PdCuTi₆ (Pm3̄) by r²SCAN => unit-cell volume (8 atoms) 125.7 Å³
GaHg₂CuTe₄ (I4̄) by PBEsol => unit-cell volume (Z = 2) 485.4 Å³
Zr₂LaNaO₆ (Pmc2₁) by r²SCAN => unit-cell volume 268.4 Å³, number of formula units Z 2
alpha-V₂O₅ (Pmmn) by PBE+D3(BJ) => unit-cell volume (14 atoms) 180.0 Å³, volume per atom 12.86 Å³
PbAlTe₃ (P3̄1m) by LDA => unit-cell volume (Z = 2) 302.4 Å³
CaBa₃O₄ (Pm3̄m) by SCAN+rVV10 => unit-cell volume 156.1 Å³, number of formula units Z 1
Mg5S4Se (I4/mmm) by SG4 => unit-cell volume 356.0 Å³, number of formula units Z 2
V₃TaC₄ (Pm3̄m) by r²SCAN => unit-cell volume 76.66 Å³, number of atoms in the cell 8
half-Heusler PdMnSb (F-43m) by MACE-MPA-0 (machine-learned potential) => unit-cell volume (12 atoms) 241.6 Å³, volume per atom 20.13 Å³
Li₂S₂ (P4₂/mnm) by r²SCAN => unit-cell volume 154.8 Å³, number of formula units Z 2
rhombohedral GaLaO₃ by r²SCAN => unit-cell volume (hexagonal axes) 353.7 Å³, number of formula units Z 6, volume per atom 11.79 Å³
WPbS₂Te₂ (P3m1) by LDA => unit-cell volume (Z = 1) 136.6 Å³
PbSnRh₄Fe₂ (Cmmm) by r²SCAN => unit-cell volume (16 atoms) 244.7 Å³
TaNbFe (Ima2) by r²SCAN => unit-cell volume (Z = 4) 189.7 Å³
Ag₂Sr₃Ba₂ (C2/m) by r²SCAN => unit-cell volume 620.6 Å³, number of atoms in the cell 14
Hf₂Cu₂GeSiBiSb (I2₁2₁2₁) by PBEsol => unit-cell volume 583.9 Å³, number of formula units Z 4
GaZn₃Au₄Ca₂ (P4̄m2) by r²SCAN => unit-cell volume (10 atoms) 200.2 Å³
B82-AlZr₂ (P6₃/mmc) by PET-OMat-S (machine-learned potential) => unit-cell volume 123.4 Å³, number of formula units Z 2
Sr₂Sb₂Te (I4/mmm) by r2SCAN+rVV10 => unit-cell volume 331.2 Å³, number of atoms in the cell 10
Heusler GaTiNi₂ (Fm3̄m) by MACE-MPA-0 (a learned potential that was trained on PBE), at its own relaxed structure and not DFT's => unit-cell volume (16 atoms) 203.4 Å³
Rb2H(BH4) (Imm2) by r²SCAN => unit-cell volume (Z = 2) 257.4 Å³
CoRu₃NbTi₃ (Amm2) by r²SCAN => unit-cell volume (Z = 2) 233.2 Å³
Ge4SSe7 (C2) by SevenNet-l3i5 (machine-learned potential) => unit-cell volume 696.6 Å³, number of formula units Z 2
Cs2MgVF6 (Fm-3m) by r²SCAN => unit-cell volume (Z = 4) 604.4 Å³
NiPtCo₆ (P6̄m2) by EAM (force field) => unit-cell volume 90.81 Å³, number of formula units Z 1
Fe₂SeTe (P6̄m2) by PBE => unit-cell volume 70.07 Å³, number of formula units Z 1
GaAg₂ (P2/m) by PBEsol => unit-cell volume (6 atoms) 98.31 Å³, volume per atom 16.39 Å³
TlCsF₂ (P4/mmm) by PBEsol => unit-cell volume 95.06 Å³, number of formula units Z 1
HfGeSi₄N₈ (Pm) by GFN1-xTB (tight binding) => unit-cell volume 170.5 Å³, number of formula units Z 1
AlBN₂ (Pmm2) by rev-vdW-DF2 => unit-cell volume 86.45 Å³, number of atoms in the cell 8
LuCuHfS4 (P4122) by r²SCAN => unit-cell volume 584.9 Å³, number of atoms in the cell 28, volume per atom 20.89 Å³
In₃As₂Sb (Immm) by r²SCAN => unit-cell volume (12 atoms) 296.9 Å³